Simulation summary

| Crystal | Symmetry | Method | Remark | Highest zone-center phonon frequency [cm⁻¹] |
|---|---|---|---|---|
| Ba5P2OS | Cmc21 | r2SCAN+rVV10 | without LO-TO splitting | 377 |
| AgBiW2O8 | C2/m | HSE06 hybrid DFT | without LO-TO splitting | 941 |
| BiAg5F8 | C2/m | GGA-PBEsol | without LO-TO splitting | 398 |
| Al2BiTe4 | P4/nnc | r2SCAN+rVV10 | without LO-TO splitting | 371 |